{"compound": "RhZn2", "space_group": "Cmcm, no. 63", "method": "DFT (r2SCAN)", "total magnetic moment [μB/formula unit]": 0.00}
{"compound": "K2NaOsO6", "space_group": "Fmm2", "method": "hybrid DFT (HSE06)", "total magnetic moment per formula unit [μB]": 0.00}
{"compound": "Mg7Nb4V2", "space_group": "R-3m, no. 166", "method": "DFT-PBE", "total magnetic moment [μB per formula unit]": 0.00}
{"compound": "AgCaCl4Cu", "space_group": "Pm, no. 6", "method": "DFT (r2SCAN)", "net moment per formula unit [μB]": 0.00}
{"compound": "YBi2Cu3O4Cl", "space_group": "P4mm", "method": "r2SCAN+rVV10", "net magnetic moment per f.u. [Bohr magnetons]": 0.00}
{"compound": "LaUAs2", "space_group": "P4/mmm", "method": "DFT-PBEsol", "remark": "another spin order may be lower", "magnetic moment [μB per formula unit]": 2.50}
{"compound": "InSe2Ta", "space_group": "P63/mmc, no. 194", "method": "DFT (r2SCAN)", "total spin moment per formula unit [μB]": 0.00}
{"compound": "Ba3O6Tb2", "space_group": "P42/mnm, no. 136", "method": "DFT (r2SCAN)", "remark": "4f moments left out", "total spin moment [μB/formula unit]": 0.00}
{"compound": "CsO12P4Ru", "space_group": "P21, no. 4", "method": "DFT (r2SCAN)", "total spin moment [μB/formula unit]": 1.00}
{"compound": "Ba2O6TaYb", "space_group": "Fm-3m, no. 225", "method": "DFT (LDA)", "net magnetic moment [μB/formula unit]": 1.0}
{"compound": "BaPd5", "space_group": "P6/mmm", "method": "DFT-PBEsol", "magnetic moment [μB per formula unit]": 0.00}
{"compound": "S4Sc3", "space_group": "I4/mmm, no. 139", "method": "DFT (r2SCAN)", "magnetic moment [μB per formula unit]": 0.00}
{"compound": "AgCoCu2", "space_group": "Pmm2, no. 25", "method": "AM05", "remark": "another spin order may be lower", "net moment [μB/formula unit]": 1.50}
{"compound": "As2Co2Li", "space_group": "I4/mmm, no. 139", "method": "DFT (r2SCAN)", "total magnetic moment [μB per formula unit]": 0.00}
{"compound": "CoGa3Mo2", "space_group": "P4132, no. 213", "method": "DFT (r2SCAN)", "remark": "the magnetic order is undecided", "net magnetic moment [μB/formula unit]": 0.19}
{"compound": "AsBa2", "space_group": "R-3m, no. 166", "method": "DFT (r2SCAN)", "remark": "the magnetic order is undecided", "magnetic moment per formula unit [μB]": 0.88}